PtSi2O6 (P-1)
functional: r2SCAN+rVV10
volume of the conventional unit cell (18 atoms): 221.9 Å³
volume per atom: 12.33 Å³

Mg2CdZnO4 (P-4m2)
functional: MACE-MPA-0 (machine-learned potential)
volume of the conventional unit cell: 106.3 Å³
number of formula units Z: 1

FeScSe3 (P2_1/m)
functional: r2SCAN+rVV10
volume of the conventional unit cell: 239.0 Å³
number of atoms in the cell: 10

CaBiF5 (C2/c)
functional: PBEsol
volume of the conventional unit cell (Z = 4): 376.3 Å³

RuB2-type osmium diboride
functional: r2SCAN
volume of the conventional unit cell: 54.90 Å³
number of atoms in the cell: 6
volume per atom: 9.150 Å³

MgSnN (C2/m)
functional: r2SCAN+rVV10
volume of the conventional unit cell: 215.4 Å³
number of formula units Z: 4

ZnZrO3 (Pnma)
functional: MACE-MPA-0 (machine-learned potential)
volume of the conventional unit cell (20 atoms): 238.2 Å³

ErNiSn4 (Cmmm)
functional: r2SCAN
volume of the conventional unit cell (24 atoms): 548.9 Å³